At the r2SCAN meta-GGA level, the 99Ru nuclear gamma resonance (NGR) spectrum of GaRhRu2Sc4 (R-3m, rhombohedral) shows a Ru Mössbauer shift δ (w.r.t. Ru metal) of -0.02 mm/s, an e²qQ for Ru of -0.23 mm/s, an electric field gradient Vzz at Ru of -2.95 ×10²¹ V/m² and a ηQ(Ru) of 0.00.
According to r2SCAN+rVV10, PbLiCsBr4 (P2_1/m, monoclinic) has an average QTAIM atomic volume of Cs of 39.9 Å³, an average QTAIM atomic volume of Li of 3.5 Å³, an average QTAIM atomic volume of Pb of 25.2 Å³ and an average QTAIM atomic volume of Br of 40.1 Å³.
According to r2SCAN meta-GGA, ScBi2O6 (P321, trigonal) has a 2p orbital population per O atom (occupied states) of 4.9 and a centre of gravity of the occupied O 2p states with respect to the Fermi energy of -3.01 eV.
At the r2SCAN+rVV10 with HSE06 band edges level, platinum diselenide (0001) (P-3m1)/lithium selenide (111) (Fm-3m) (remark: this method failed a lab check: a barrier's change between two metals on one substrate) shows a barrier height ΦBn of 3.19 eV and a barrier height ΦBp of 0.487 eV.
According to r2SCAN with HSE06 band edges, a substitutional gallium impurity at the tin site (GaSn) in full-Heusler SnTiRu2 (under the most favorable growth conditions for the defect) (remark: Its formation energy is below zero at every Fermi level, so either the crystal takes up this defect in bulk, or a competing phase that would limit it isn't listed) has a defect formation energy ΔHD,q (q = 0, EF = EV) of -0.54 eV and a defect formation energy ΔHD,q (q = -1, EF = EV) of -0.54 eV.
At the DFT (PBEsol) level, Al3SeS (P2/m, monoclinic) shows a near-Fermi-level density of states (DOS, window half-width ≈ 0.2 eV) of 0.179 states/eV per atom, a shear modulus (VRH average) of 30.43 GPa, a Young's modulus E in the Hill approximation of 73.79 GPa, a Poisson's ratio (Voigt–Reuss–Hill average) of 0.213, a polycrystalline longitudinal sound velocity of 5.016 km s⁻¹ and a polycrystalline shear wave velocity of 3.031 km s⁻¹.
According to r2SCAN meta-GGA, W2Rh9Ga (P4/mmm) has a Drude plasma frequency of 4.50 eV, a Fermi velocity vF (rms) of 4.51 ×10⁵ m/s, a figure of merit ρ0λ of 11.5 ×10⁻¹⁶ Ω m², an ωp,min of 3.74 eV, a largest principal plasma frequency of 4.83 eV and a ρ × λ (best axis) of 10.0 ×10⁻¹⁶ Ω m².
At the r2SCAN+rVV10 level, ZrGaCsBr6 (P-31c, trigonal) shows a volume of 40 Å3/atom.
At the r2SCAN meta-GGA level, Ba3InSi (C2/m) shows an elastic stiffness constant C46 of -2.7 GPa.
At the r2SCAN meta-GGA level, AlTiSc (P6_3/mmc, hexagonal) shows a Js of 0.37 T and a spin polarisation at the Fermi level of 12 %.
According to r2SCAN meta-GGA, YMnCoC2 (I-4m2) has a modulus of elasticity in shear of 64.2 GPa, a Young's modulus E of 170 GPa, a Poisson coefficient of 0.33, a theoretical density of 6.59 g cm⁻³, an incompressibility K of 163 GPa and a universal anisotropy index A^U of 1.3.
According to r2SCAN meta-GGA, V6Ti7N13 (R-3, rhombohedral) has a ΔHf of -1.6 eV per atom.
At the SevenNet-0 (machine-learned potential) level, HfVCrN3 (P3m1, trigonal) shows a K0 of 248 GPa.
According to rVV10, WSTe (R3m, rhombohedral) ((0001)-plane biaxial strain: +2%) (remark: doubtful: the gap is so narrow that the bands may be crossed or inverted) has a calculated band gap of 0.1 eV.
At the r2SCAN+rVV10 level, C8H7CdFO6 (P-1, triclinic) shows an E_exf of 20.3 meV/Å², an E_exf of 19 meV/atom, an IE (monolayer) of 5.89 eV and a depth of the monolayer conduction band minimum below the vacuum level of 1.91 eV.
According to r2SCAN+rVV10 with HSE06 band edges, interstitial K in KTbS2 (R-3m) (in the growth that favours it most) has a defect formation energy ΔHD,q (q = +1, EF = EV) of -0.67 eV and a defect formation energy ΔHD,q (q = 0, EF = EV) of 2.46 eV.
According to r2SCAN meta-GGA, CoHf3Si3 (C2/m, monoclinic) has an elastic stiffness constant C11 of 324 GPa, an elastic stiffness constant C12 of 123 GPa, an elastic stiffness constant C13 of 81.2 GPa, an elastic stiffness constant C22 of 257 GPa, an elastic stiffness constant C23 of 111 GPa and an elastic stiffness constant C33 of 310 GPa.
At the r2SCAN+rVV10 level, the AgInC2O6(10-12) surface (P6_3/m, hexagonal) shows a surface formation energy of 0.7 J m-2.
At the r2SCAN+rVV10 with HSE06 band edges level, the sulfur vacancy (VS) in SnPt2S6 (C2/m, monoclinic) (Wyck. 4i, x/a = 0.33, y/b = 0, z/c = 0.9) (remark: further charges may be stable) shows a PL band width W(300 K) for hole capture by the 0 state of 0.32 eV.
At the DFT-LDA level, ordered Ga0.5Al0.5P0.75Sb0.25 (C2, monoclinic) shows a min. optical phonon freq. at Γ (imag. as negative) of 91.68 cm-1.
According to r2SCAN meta-GGA, Ga2Ba3Ge4O14 (P321, trigonal) has an Eg (r2SCAN, no SOC) of 3.18 eV.
According to r2SCAN meta-GGA, GaTi8N4 (I4/m) has a resistivity–mean free path product along the worst axis of 33.3 ×10⁻¹⁶ Ω m².
At the r2SCAN meta-GGA level, GaCu3Sc4 (R-3m, rhombohedral) shows a 4p orbital population per Ga atom (occupied states) of 2.9 and a centre of gravity of the occupied Ga 4p states with respect to the Fermi energy of -2.28 eV.
At the r2SCAN+rVV10 level, SnTlCsSe2 (C2/m, monoclinic) shows an electric field gradient Vzz at Cs of -8.47 ×10²¹ V/m², a ηQ(Cs) of 0.24, an abs(CQ) for Cs of 0.702 MHz, a highest Cs NQR frequency of 0.150 MHz, an electric field gradient Vzz at Tl of 15.5 ×10²¹ V/m² and a ηQ(Tl) of 0.94.